DFT results

α-SnSe (space group Pnma, No. 62) | rVV10 | cell volume 230.7 Å³ | number of formula units Z 4
CsSn$_{9}$Se$_{12}$S$_{6}$ (space group P-3m1, No. 164) | r²SCAN+rVV10 | volume of the conventional unit cell (28 atoms) 987.3 Å³
BeAl$_{2}$GeO$_{6}$ (space group P2$_{1}$, No. 4) | r2SCAN | conventional cell volume (20 atoms) 171.0 Å³ | volume per atom 8.550 Å³
Mn(BF4)F (space group C2/c) | r²SCAN+U | unit cell volume (Z = 4) 391.7 Å³
Cs2MgZnP2 (space group Ibam) | r²SCAN+rVV10 | unit cell volume 649.7 Å³ | number of formula units Z 4
Ca$_{2}$Ga$_{3}$Al (space group Cm, No. 8) | PBEsol | conventional cell volume 249.7 Å³ | number of formula units Z 2
Sc$_{2}$S$_{3}$ (space group C2/m, No. 12) | LDA | unit-cell volume (Z = 4) 392.9 Å³ | volume per atom 19.64 Å³
LiBGeO$_{4}$ (space group I-4, No. 82) | PBEsol+D3(BJ) | cell volume 139.7 Å³ | number of atoms in the cell 14
V$_{2}$CSn MAX phase | r2SCAN | volume of the conventional unit cell 107.9 Å³ | number of formula units Z 2
Nb$_{5}$Pt (space group C2/m, No. 12) | WC | unit-cell volume (Z = 2) 206.8 Å³ | volume per atom 17.23 Å³
NaRaTiNbO6 (space group F-43m) | r2SCAN | unit cell volume (Z = 4) 512.0 Å³
Sr$_{2}$LuTaO$_{6}$ (space group I4/m, No. 87) | r2SCAN | unit-cell volume 276.8 Å³ | number of formula units Z 2
Ba$_{12}$Sr$_{4}$MnTi$_{15}$O$_{48}$ (space group Cm, No. 8) | r²SCANh | volume of the conventional unit cell 2037 Å³ | number of formula units Z 2 | volume per atom 12.73 Å³
In$_{5}$AlAs$_{2}$Sb$_{4}$ (space group P3m1, No. 156) | r²SCAN+SOC | conventional cell volume 383.0 Å³ | number of formula units Z 1
ScMnPt$_{6}$ (space group P4/mmm, No. 123) | r2SCAN | volume of the unit cell (Z = 1) 122.9 Å³ | volume per atom 15.36 Å³
Mg$_{8}$Ag$_{2}$In (space group Imm2, No. 44) | PBEsol | volume of the unit cell (Z = 2) 460.1 Å³
Cs$_{6}$PbCl$_{8}$ (space group R-3, No. 148) | r²SCAN+rVV10 | conventional cell volume (hexagonal axes, 45 atoms) 1705 Å³ | volume per atom 37.88 Å³
ordered InTe$_{0.5}$Se$_{0.5}$ (space group P3m1, No. 156) | rev-vdW-DF2 | cell volume V (8 atoms) 262.9 Å³ | volume per atom 32.87 Å³
GeAs$_{3}$Se$_{6}$ (space group R3, No. 146) | rev-vdW-DF2 | cell volume V (hexagonal axes, 30 atoms) 806.4 Å³
t-Te | PET-MAD-S 1.6 (machine-learned potential) | unit cell volume 109.5 Å³ | number of atoms in the cell 3
rock-salt ScAs | MACE-MPA-0 (machine-learned potential) | unit cell volume 165.6 Å³ | number of formula units Z 4
rutile SnO$_{2}$ | LDA | volume of the conventional unit cell (Z = 2) 73.12 Å³ | volume per atom 12.19 Å³
Lu$_{2}$SiGeS$_{2}$ (space group P-4m2, No. 115) | MACE-MPA-0 (machine-learned potential) | unit cell volume 113.6 Å³ | number of formula units Z 1 | volume per atom 18.93 Å³
AlZrCN (space group R3m, No. 160) | r²SCAN+rVV10 | conventional cell volume (hexagonal axes, Z = 3) 131.2 Å³